Simulation summary

At the r2SCAN level, thallium tungsten oxide (Tl$_{3}$WO$_{7}$) (space group Cmcm) shows an unscreened free-carrier plasma energy ħω_p of 1.70 eV, a minimum principal-axis bare plasma energy ħω_p,min of 0.55 eV, a lowest-energy plasmon of 5.75 eV, an interband transition threshold of 0.81 eV, a solar absorptance α$_{s}$ (opaque) of 75 % and a visible light transmittance of a 10 nm film of 74 %.
At the r2SCAN level, the Fe-Ni compound Fe$_{4}$Ni (space group Fmmm) shows an unscreened free-carrier plasma energy ħω_p of 6.61 eV, a minimum principal-axis bare plasma energy ħω_p,min of 6.26 eV, a lowest-energy plasmon of 7.05 eV, a localized surface plasmon resonance quality factor −ε$_{1}$/ε$_{2}$ at 633 nm of 0.14, a solar absorptance α$_{s}$ (opaque) of 36 % and a visible light transmittance of a 10 nm film of 24 %.
At the r2SCAN level, the Fe-Ni compound FeNi$_{7}$ (space group Fm$\bar{3}$m) shows an unscreened free-carrier plasma energy ħω_p of 6.64 eV, a localized surface plasmon resonance quality factor −ε$_{1}$/ε$_{2}$ at 633 nm of 0.55, a solar absorptance α$_{s}$ (opaque) of 29 %, a visible light transmittance of a 10 nm film of 18 % and an average interband contribution to Im(ε) in the 800–2500 nm range of 35.
According to r2SCAN, the Sc-Mg-Au compound Sc$_{2}$MgAu$_{3}$ (space group P4/mmm) has an unscreened free-carrier plasma energy ħω_p of 5.65 eV, a minimum principal-axis bare plasma energy ħω_p,min of 5.41 eV, a lowest-energy plasmon of 11.69 eV, a localized surface plasmon resonance quality factor −ε$_{1}$/ε$_{2}$ at 633 nm of 0.68, a solar absorptance α$_{s}$ (opaque) of 35 % and a visible light transmittance of a 10 nm film of 42 %.
According to r2SCAN, Cu$_{2}$PSiSr (space group I4mm) has an unscreened free-carrier plasma energy ħω_p of 4.52 eV, a minimum principal-axis bare plasma energy ħω_p,min of 4.10 eV, a lowest-energy plasmon of 15.19 eV, a solar absorptance α$_{s}$ (opaque) of 54 %, a visible light transmittance of a 10 nm film of 34 % and a spectral width of the indefinite-permittivity range of 0.22 eV.
According to r2SCAN, ErAu2 (space group I4/mmm) has an unscreened free-carrier plasma energy ħω_p of 5.14 eV, a minimum principal-axis bare plasma energy ħω_p,min of 5.08 eV, a lowest-energy plasmon of 11.23 eV, a solar absorptance α$_{s}$ (opaque) of 47 %, a visible light transmittance of a 10 nm film of 24 % and a spectral width of the indefinite-permittivity range of 0.00 eV.
According to r2SCAN, AmOPZn (space group R$\bar{3}$m) has an unscreened free-carrier plasma energy ħω_p of 1.09 eV, a minimum principal-axis bare plasma energy ħω_p,min of 0.87 eV, a lowest-energy plasmon of 15.60 eV, a solar absorptance α$_{s}$ (opaque) of 72 %, a visible light transmittance of a 10 nm film of 70 % and a spectral width of the indefinite-permittivity range of 0.00 eV.
At the r2SCAN level, the Zr-Ta-Ga compound ZrTaGa (space group P4/nmm) shows an unscreened free-carrier plasma energy ħω_p of 4.60 eV, a minimum principal-axis bare plasma energy ħω_p,min of 3.07 eV, a lowest-energy plasmon of 17.29 eV, a localized surface plasmon resonance quality factor −ε$_{1}$/ε$_{2}$ at 633 nm of 0.05, a solar absorptance α$_{s}$ (opaque) of 44 % and a visible light transmittance of a 10 nm film of 29 %.